{"compound": "ULiSiO5", "space_group": "C2/c", "method": "r2SCAN+U", "unit cell volume (Z = 4) [Å³]": 448.3}
{"compound": "Sc2GaN3", "space_group": "Immm", "method": "PBE", "unit cell volume (12 atoms) [Å³]": 132.3, "volume per atom [Å³]": 11.02}